Al3PAsSb (Imm2) / SevenNet-0 (machine-learned potential) / unit cell volume (12 atoms) 291.9 Å³ / volume per atom 24.32 Å³